Q: What does r2SCAN give for Ba4SbNbS8 in C2/m?
A: The cell volume is 780.2 Å³ and the number of formula units Z is 2.

Task: estimate the HSEsol result for Cs4LiSn8TeI3Cl16 in P1.
Answer: unit-cell volume 1144 Å³ and number of formula units Z 1

Q: What does r2SCAN give for TaNbO4F2 in P1?
A: The cell volume V is 117.8 Å³ and the number of atoms in the cell is 8.

Task: estimate the PET-OMat-S (machine-learned potential) result for TaNb2Si6 in C222.
Answer: cell volume 265.7 Å³, number of atoms in the cell 18 and volume per atom 14.76 Å³

Q: What does PET-OMAD-S (machine-learned potential) give for Ga4Al2AsN3P2 in C2?
A: The unit-cell volume is 366.3 Å³ and the number of formula units Z is 2.

Task: estimate the r²SCAN+D3(BJ) result for hexagonal close-packed argon.
Answer: unit-cell volume 74.26 Å³ and number of atoms in the cell 2

Q: What does r2SCAN give for Mg2Ti5C3 in R-3m?
A: The conventional cell volume (hexagonal axes) is 432.6 Å³, the number of formula units Z is 3 and the volume per atom is 14.42 Å³.

Task: estimate the r²SCAN+rVV10 result for Re17OsGeAs41 in Cm.
Answer: unit cell volume (Z = 2) 2020 Å³ and volume per atom 16.83 Å³